DFT results

crystal, symmetry, method, result
Au5 In1 Te1, P4/mmm, r²SCAN, volume of the conventional unit cell 144.8 Å³; number of atoms in the cell 7
Ag5 Mn1, Cmmm, r²SCAN, volume of the conventional unit cell (12 atoms) 204.9 Å³